First-principles data

[r²SCAN+rVV10] triclinic C15H12BF4N3O (#2): effective mass of holes in a direction inclined at 27° to [1−10] = 5.4 m_0, effective mass of holes in a direction inclined at 11° to [10−1] = 22 m_0, effective mass of holes in a direction inclined at 7° to [111] = 38 m_0
[r²SCAN+rVV10] monoclinic BiMgSe2I (#12): effective mass of holes in the [101] direction = 0.54 m_0, hole effective mass along the b axis = 0.85 m_0, effective mass of holes in a direction inclined at 17° to [10−1] = 5.6 m_0
[r²SCAN+rVV10] Cu3P2Se8 (P-3m1): m* of holes parallel to the (001) plane = 1.6 m_0, hole effective mass along c = 2.6 m_0
[r2SCAN meta-GGA] trigonal CsAsP2O8 (#147): m* of holes parallel to the (001) plane = 5.2 m_0, hole effective mass along c = 2.6 m_0
[r2SCAN meta-GGA] monoclinic KC3O4N3 (#12): effective mass of holes in a direction inclined at 5° to [10−1] = 1.0 m_0, hole effective mass along the b axis = 1.1 m_0, hole effective mass at 25° from the normal to the ab plane = 2.5 m_0
[r²SCAN+rVV10] rhombohedral TlAcTe2 (#166): m* of holes parallel to the (001) plane = 0.32 m_0, hole effective mass along c = 0.29 m_0
[r2SCAN meta-GGA] monoclinic LiCa2Fe2N3 (#15): effective mass of holes in a direction inclined at 5° to [10−1] = 0.42 m_0, hole effective mass along the b axis = 2.3 m_0, effective mass of holes in a direction inclined at 5° to [101] = 5.4 m_0
[r2SCAN meta-GGA] triclinic SmHP4O12 (#2): effective mass of holes in a direction inclined at 10° to [1−1−1] = 9.5 m_0, hole effective mass at 14° from the a* axis = 23 m_0
[r2SCAN meta-GGA] AgWSbO6 (P-31c): m* of holes parallel to the (001) plane = 2.1 m_0, hole effective mass along c = 1.5 m_0
[r2SCAN meta-GGA] orthorhombic SrAlO(BO3) (#56): hole effective mass along the b axis = 4.6 m_0, mh* (∥ a) = 8.5 m_0, hole effective mass along c = 32 m_0
[r2SCAN meta-GGA] monoclinic Na3Pr(BO3)2 (#14): mh at 9° to [100] = 2.5 m_0, hole effective mass along the b axis = 29 m_0, hole effective mass at 9° from the normal to the ab plane = 34 m_0
[r²SCAN+rVV10] orthorhombic RbTmHgTe3 (#63): mh* (∥ a) = 0.17 m_0, hole effective mass along c = 0.97 m_0, hole effective mass along the b axis = 2.2 m_0
[r2SCAN meta-GGA] monoclinic Ba2GdPaO6 (#12): hole effective mass at 7° from the a* axis = 0.92 m_0, hole effective mass at 7° from the c axis = 1.5 m_0, hole effective mass along the b axis = 1.6 m_0
[r²SCAN+U] Rb2FeF4 (I4/mmm): m* of holes parallel to the (001) plane = 48 m_0